First-principles data

Task: estimate the DFT-r2SCAN result for a V₃Te(110) slab (space group Pm3̄n) (terminated by half a plane of Te over V).
Answer: electron work function 4.00 eV

Q: What does DFT-r2SCAN give for the (10-11) surface of NiAs-type ScTe (space group P63/mmc)?
A: The electron work function is 2.60 eV.

Q: What does DFT-r2SCAN give for a MnFe₃Al(011) slab (space group P2₁/c)?
A: The electron work function is 3.99 eV.

Q: What does DFT-PBEsol give for a Zr₄TiIn₃(100) slab (space group I4/mmm) (10.8 Å film)?
A: The electron work function is 3.90 eV.

Task: estimate the DFT-r2SCAN result for a BaGe₅(001) slab (space group Imma).
Answer: electron work function 2.04 eV

Task: estimate the r²SCAN+rVV10 result for a CdSnAsP(011̄2) slab (space group R3m) (terminated by Cd over Sn).
Answer: electron work function 4.85 eV

Q: What does DFT-r2SCAN give for a ZrNb₂SnH₆(107) slab (space group I4/mmm)?
A: The electron work function is 4.09 eV.

Task: estimate the DFT-r2SCAN result for a Ti₄CO(101) slab (space group I4₁md) (terminated by O over Ti and Ti₂C).
Answer: electron work function 3.80 eV

Task: estimate the rMS-RPBEl result for a Mo₂RhNi(100) slab (space group I4/mmm) (5.6 Å film).
Answer: electron work function 4.22 eV

Task: estimate the DFT-r2SCAN result for a Zr₅CuSn₃(101̄0) slab (space group P6₃/mcm).
Answer: electron work function 4.32 eV

Task: estimate the DFT-r2SCAN result for a Co₄GaAl₃(011) slab (space group Pmmm) (terminated by CoAl over CoGa).
Answer: electron work function 4.11 eV

Q: What does DFT-r2SCAN give for a Rh₂NiAl₄(101̄1) slab (space group R3̄m) (14.1 Å film)?
A: The electron work function is 4.16 eV.

Q: What does DFT-r2SCAN give for a Sc₂TaRu₃(110) slab (space group Cmmm) (terminated by Sc over Ru and Sc)?
A: The electron work function is 3.29 eV.

Q: What does DFT-HSE06 give for a (100) film of Ca2MgPt2 (about 9 Å thick, with Ba for the outermost Ca)?
A: The electron work function is 2.32 eV.

Task: estimate the r²SCAN+D4 result for an AgAl₆(101) slab (space group I4/mmm) (8.6 Å film).
Answer: electron work function 3.92 eV

Task: estimate the DFT (LDA) result for a Mo₂CoB₂(100) slab (space group Immm) (9.4 Å film).
Answer: electron work function 4.47 eV